First-principles data

Compound, Space group, Case, Method, Result
CdBaS2, Pnma, -, hybrid DFT (HSE06), computed E_g 2.66 eV
BaVO6P (010), P21/c, "outermost layer O, subsurface Ba", DFT (r2SCAN), Δz of surface O (positive away from the slab center) -0.29 angstrom